Simulation summary

Cs2PbCl6(111) (Fm-3m)/Bi2Se3(0001) (R-3m) junction by r²SCAN+rVV10 -> work of separation 0.21 J/m², shortest distance across 3.55 Å, interface dipole -0.19 eV
Pd3AuCu2Sn8 [Pm] by GGA-PBEsol -> density of states within about 0.4 eV of the Fermi level 0.382 states/eV per atom, energy of mixing from Pd2CuSn4 and Au2CuSn4 in the R-3m structure -1.008 meV/atom
Mn2Ti3O8 [C2/m] by HSE06 hybrid DFT -> Young's modulus in HSE06 104 GPa, shear modulus in HSE06 38 GPa, bulk modulus 157.5 GPa
AgZn2AlS4 [I-42m], at a temperature of 600 K by r2SCAN meta-GGA -> frequency below which heat is carried (50%) 31 cm-1, frequency below which heat is carried (90%) 111 cm-1
CuHg2GaSe4 [I-42m] by HSE06+SOC -> hole mass in the heaviest direction 0.76 m_e, hole density of states mass 0.43 m_e, effective density of valence states at 300 K 7e+18 per cm³
Ti8CuRuRh2 [I4/mmm] by HSE06 hybrid DFT -> density of states within about 0.4 eV of the Fermi level 0.433 states/eV per atom
MgAl2O4 spinel [Fd-3m], point defect F_O, defect formation energy minimized over growth conditions by r²SCAN with HSE06 band edges (remark: further charges may be stable) -> formation energy with Fermi level at valence band top (charge +1) -3.91 eV, formation energy with Fermi level at valence band top (charge -1) 10.01 eV
TaN(100) (Fm-3m)/HfN(100) (Fm-3m) junction by r²SCAN+rVV10 -> work of separation 3.96 J/m², shortest distance across 2.15 Å, contact potential 0.938 eV
CsSnGaF6 [P1], [001] axis strained uniaxially by -1.2% by r2SCAN meta-GGA (remark: doubtful) -> energy relative to the unstrained cell 0.113 meV/atom, uniaxial stress, positive in tension -0.169 GPa
Sr2MgSn [Fm-3m] by HSE06 hybrid DFT -> calculated band gap with spin-orbit coupling 0.00 eV
Ir2Al3 [P-4c2] by r2SCAN meta-GGA -> density 10.21 g/cm³, energy above competing phases 188 meV/atom, cohesive energy 5.76 eV/atom, states at Fermi level 0.25 per eV per atom
Bi2O2Se(103) (I4/mmm)/RbO(001) (Immm) interface by r²SCAN+rVV10 with HSE06 band edges -> valence offset (film less substrate) -0.65 eV
CrTi2O5 [P-1] by r²SCAN+U -> mean Bader basin volume (Cr) 7.7 Å³, mean Bader basin volume (Ti) 7.6 Å³, mean Bader basin volume (O) 12.3 Å³
Ba12IrAg6 [R-3], Mössbauer hyperfine parameters of 193Ir by r2SCAN meta-GGA -> isomer shift against Ir metal (Ir) 3.27 mm/s
Ba7SrCu7CoO24 [R3m] by r2SCAN meta-GGA -> states at the Fermi level per eV per atom of its element (Ba 5d) 0.031, states at the Fermi level per eV per atom of its element (Sr 4d) 0.029, states at the Fermi level per eV per atom of its element (Cu 3d) 0.39, states at the Fermi level per eV per atom of its element (Co 3d) 0.31, states at the Fermi level per eV per atom of its element (O 2p) 0.87
Ti2Sn [P6_3/mmc] by r2SCAN meta-GGA -> bulk modulus 123 GPa
AgZn8Ga5 [I-4] by r2SCAN meta-GGA -> absorption of a small sphere in water (400 to 700 nm) 6.9 μm²/μm³, absorption of a small sphere in water (700 to 1350 nm) 1.9 μm²/μm³
Ba5In2Ge [I4/mcm] by r2SCAN meta-GGA -> quadrupole coupling size (Ge) 10.1 MHz, highest NQR line (Ge) 1.68 MHz
AlCrP2O2N4 [Cm], temperature: 300, grain: 20 by r2SCAN meta-GGA (remark: without scattering by spins) -> lattice thermal conductivity in its best direction at 300 K by the Boltzmann equation in r2SCAN 90.74 W/(m K), mean lattice thermal conductivity with one isotope of each element at 300 K by the Boltzmann equation in r2SCAN 65.07 W/(m K), lattice thermal conductivity along a at 300 K by the Boltzmann equation in r2SCAN 41.03 W/(m K), lattice thermal conductivity along b at 300 K by the Boltzmann equation in r2SCAN 90.74 W/(m K), lattice thermal conductivity along c at 300 K by the Boltzmann equation in r2SCAN 63.17 W/(m K)
Tm2SiO5 [P21/c] by r2SCAN meta-GGA -> highest phonon frequency 1072 cm-1, highest longitudinal phonon frequency at gamma 1066 cm-1, mean phonon frequency 409 cm-1, Debye temperature of the mean phonon frequency 785 K, widest phonon gap 215 cm-1, zero point energy 76.1 meV/atom
Sr2Pt2Au [Immm] by isotropic Eliashberg theory in r²SCAN -> superconducting temperature by isotropic Eliashberg theory in r2SCAN 0.0 K
Ga2TeS2 [Cc], at a temperature of 600 K by r²SCAN+rVV10 -> lattice thermal conductivity (a) 1.9 W/(m K), lattice thermal conductivity (b) 1.6 W/(m K), lattice thermal conductivity (c) 2.6 W/(m K)
GaPOS3 [P1] by r2SCAN meta-GGA -> energy above hull 61 meV/atom, cohesive energy 3.90 eV/atom, density 2.79 g/cm³
ScCoB4 [Pbam] by GGA-PBEsol -> electron phonon coupling lambda 0.35, three lowest branches share of lambda 4 %, superconducting temperature 0.27 K, superconducting temperature anisotropic 0.47 K, superconducting temperature by McMillan's formula 0.31 K, superconducting temperature by Allen and Dynes formula 0.31 K
Mg2Cd4S4TeSe [Cm] by HSE06 hybrid DFT -> calculated band gap 2.30 eV
Sc4Pt4BiSb3 [P-43m] by BEEF-vdW (remark: doubtful: the gap is so narrow that the bands may be inverted) -> hole mass (harmonic mean over directions) 0.109 m_e
Ni12IrPt3 [P4/mmm] by r2SCAN meta-GGA -> magnetic moment 0.75 μB/atom
RhSbO4 [I4_1md] by r2SCAN meta-GGA -> electrons per atom (filled shells, O 2p) 5.0, band centre from the valence band top (filled shells, O 2p) -4.90 eV
Ba2PdAgSb2 [P-6m2] by r²SCAN+rVV10 -> formation energy -0.97 eV/atom
Ga2SbN2As [P3m1] by DFT-LDA -> density of states within about 0.2 eV of the Fermi level 0.153 states/eV per atom
AlSiP [P3m1], -1.5% isotropic strain within the (0001) plane by GW (G0W0@PBE) -> calculated smallest direct gap 2.737 eV
LaNiPtSb2 [P4/nmm] by r2SCAN meta-GGA -> resistivity times mean free path along worst axis 32.8 ×10⁻¹⁶ Ω m²